Crystal & Symmetry & System & Method & Remark & Result \\
\hline
Sc4N2Se3 & C2/m & neutral Sc vacancy (11-fold site), 27-atom cell & PBE0-1/3 & doubtful: the moment doesn't fit the electron count, so bands are partly filled on this k-mesh & calculated widest DOS gap near the Fermi level EF 1.343 eV; calculated HOMO-LUMO gap 0.000 eV; M_tot per cell 1.75 Bohr magnetons; maximum atom-resolved spin moment 0.709 Bohr magnetons \\
CaHSBr & P63mc & Se substituting for Br, 1 in 18 & HSE & - & calculated widest DOS gap near the Fermi level EF 3.112 eV; calculated HOMO-LUMO gap 1.817 eV; M_tot per cell 1 Bohr magnetons \\
O6 Sc2 Zn3 & #160 & neutral point defect V_Zn (site 3 of 3), 44-atom host supercell & HSE & - & calculated widest DOS gap near the Fermi level EF 2.923 eV; calculated HOMO-LUMO gap 0.000 eV; M_tot per cell 2 Bohr magnetons; maximum atom-resolved spin moment 0.462 Bohr magnetons \\
Al1 C1 N1 Si1 & #156 & point defect Bi_Si, substitution level 1/18 & M06-SX & - & calculated widest DOS gap near the Fermi level EF 2.365 eV; calculated HOMO-LUMO gap 1.017 eV; M_tot per cell 1 Bohr magnetons; maximum atom-resolved spin moment 0.198 Bohr magnetons \\